First-principles data

Nd2O2Te (I4/mmm) was studied in DFT-r2SCAN (remark: 4f moments left out), where its magnetic moment per atom equals 0.00 Bohr magnetons per atom.

Within DFT-PBE, NiTa3O8 (Amm2) is found to have a magnetic moment per atom of 0.08 Bohr magnetons per atom.